First-principles data

rVV10 gives α-LiAlSi2O6 an energy of formation of -2.92 eV/atom. In experiments on LiAlSi2O6 (C2/c), the formation enthalpy is -3046 kJ/mol, or -3.1573 eV/atom (α-spodumene, 298 K).

r²SCAN+rVV10 gives C7H10FO7PS in P-1 an electrons per atom (filled shells, C 2p) of 2.8, a band centre from the valence band top (filled shells, C 2p) of -4.36 eV, an electrons per atom (filled shells, H 1s) of 0.5, a band centre from the valence band top (filled shells, H 1s) of -6.43 eV, an electrons per atom (filled shells, P 3p) of 1.3 and a band centre from the valence band top (filled shells, P 3p) of -6.06 eV.